## CsIBrF (P4mm)
r2SCAN+rVV10 results
formation energy: -1.55 eV per atom

## Ra1 S1 Se2 Sn1 (Pnma, orthorhombic)
r2SCAN+rVV10 results
formation energy: -1.23 eV per atom